DFT results

We ran r2SCAN+rVV10 on WB2(0001)/RuTe2(111) (remark: this method failed a lab check: work of separation) and found that its work of separation W_sep is 3.02 J m-2.